{"compound": "NbMnP", "space_group": "P-62m", "method": "r2SCAN meta-GGA", "energy above the convex hull [meV/atom]": 24, "cohesive energy [eV/atom]": 5.18, "DOS(EF) [per eV per atom]": 0.44, "bare Sommerfeld coefficient [mJ/(mol K²)]": 3.09, "crystallographic density Dx [g/cm3]": 7.27}
{"compound": "PtCrRhO6", "space_group": "P-31c", "method": "r2SCAN meta-GGA", "energy above the convex hull [meV/atom]": 85, "cohesive energy [eV/atom]": 4.69, "DOS(EF) [per eV per atom]": 0.53, "bare Sommerfeld coefficient [mJ/(mol K²)]": 11.34, "crystallographic density Dx [g/cm3]": 8.20, "formation energy with SOC [eV/atom]": -1.184}
{"compound": "CsIrGe", "space_group": "P4/nmm", "method": "r2SCAN+rVV10", "energy above the convex hull [meV/atom]": 0.0, "cohesive energy [eV/atom]": 4.46, "DOS(EF) [per eV per atom]": 0.35, "bare Sommerfeld coefficient [mJ/(mol K²)]": 2.49, "crystallographic density Dx [g/cm3]": 6.25, "formation energy with SOC [eV/atom]": -0.298}
{"compound": "LaScNi2Sn2", "space_group": "P-3m1", "method": "PBEsol+DMFT", "electronic specific heat coefficient [mJ/(mol K²)]": 7.566}
{"compound": "LaMo2Si2C", "space_group": "P4/mmm", "method": "PBEsol+DMFT", "electronic specific heat coefficient [mJ/(mol K²)]": 8.034}
{"compound": "RuCo2NiAl2", "space_group": "P3m1", "system": "at 5 GPa", "method": "PBEsol+DMFT", "electronic specific heat coefficient [mJ/(mol K²)]": 31.980}
{"compound": "HfO2", "space_group": "P42/nmc", "system": "at 2.5 GPa", "method": "r2SCAN meta-GGA", "entropy at 298.15 K [J/(mol K)]": 59.22, "observed": "HfO2 (phase not stated) at ambient pressure: standard entropy 59.37 J/(mol K) (298 K)"}
{"compound": "SrS3", "space_group": "Aea2", "method": "r2SCAN+rVV10", "phonon entropy at 50 K [J/(mol K)]": 21.2, "phonon entropy at 100 K [J/(mol K)]": 53.2, "phonon entropy at 200 K [J/(mol K)]": 103.2, "phonon entropy at 298 K [J/(mol K)]": 137.6, "phonon entropy at 600 K [J/(mol K)]": 203.6, "phonon entropy at 1000 K [J/(mol K)]": 253.6}
{"compound": "LaRhPtSi2", "space_group": "P4/nmm", "method": "PBEsol+DMFT", "electronic specific heat coefficient [mJ/(mol K²)]": 4.875}
{"compound": "a-As50Sb20Te30 (at.%)", "method": "r2SCAN+rVV10", "remark": "a learned potential made the glass", "S_vib at room temperature [k_B per atom]": 5.36, "energy of zero-point motion [meV/atom]": 22.2}
{"compound": "Sr6Tl2Ga9Al6Ge31", "space_group": "R3", "system": "element: Sr", "method": "a learned potential, harmonic, on a structure that the potential relaxed and DFT didn't", "ω_upper/ω_lower of the lowest phonon gap (MLIP, 1 if none)": 1.2, "EZP (ML potential) [meV/atom]": 29.5, "MLIP vibrational entropy S_vib at 298 K [J/(mol K)]": 2057, "strontium phonon band centre from a machine-learned interatomic potential [1/cm]": 45, "single-axis rms vibrational amplitude of strontium at 298 K with a machine learning interatomic potential [angstrom]": 0.305}
{"compound": "NaSrYH6", "space_group": "P3", "system": "temperature: 300", "method": "self-consistent phonons (a learned potential corrected by r2SCAN, on DFT's structure as the potential relaxed it when warm)", "lattice vibrational entropy at room temperature (SCPH, ML force field corrected to r2SCAN) [J/(mol K)]": 125.1, "onset temperature of phonon stability (SCPH, ML potential corrected to r²SCAN) [K]": 0.0, "σ^A (300 K, SCPH, r2SCAN-corrected MLIP, no zero-point motion)": 0.29}
{"compound": "PdV2S2Se4", "space_group": "C2/m", "system": "sheet, 1 layer", "method": "PBEsol+DMFT", "electronic specific heat coefficient [mJ/(mol K²)]": 6.444}
{"compound": "TaCoRuPt", "space_group": "Pmmm", "method": "r2SCAN meta-GGA", "cohesive energy [eV/atom]": 6.61, "DOS(EF) [per eV per atom]": 0.45, "bare Sommerfeld coefficient [mJ/(mol K²)]": 4.24, "crystallographic density Dx [g/cm3]": 15.68, "formation energy with SOC [eV/atom]": -0.445}
{"compound": "ErH2(BH4)", "space_group": "Pban", "method": "PET-OMat, harmonic, on a structure that the potential relaxed and DFT didn't", "ω_upper/ω_lower of the lowest phonon gap (MLIP, 1 if none)": 1.34, "EZP (ML potential) [meV/atom]": 181.5, "MLIP vibrational entropy S_vib at 298 K [J/(mol K)]": 88.8}
{"compound": "Ba2YScS5", "space_group": "Cmc21", "method": "r2SCAN+rVV10", "phonon entropy at 50 K [J/(mol K)]": 30.6, "phonon entropy at 100 K [J/(mol K)]": 98.1, "phonon entropy at 200 K [J/(mol K)]": 212.4, "phonon entropy at 298 K [J/(mol K)]": 292.5, "phonon entropy at 600 K [J/(mol K)]": 443.7, "phonon entropy at 1000 K [J/(mol K)]": 556.2}